Computed values

Ba1 Np1 Rb2 S4 (P2/m)
functional: r²SCAN+rVV10
energy separation between the spin-up and spin-down valence band maxima: 0.61 eV
E_CBM(opposite spin) − E_CBM: 0.92 eV